DFT results

formula; space group; functional; cell volume (6 atoms) [Å³]
Hf3Rh2Cu; P4/mmm; r2SCAN; 102.2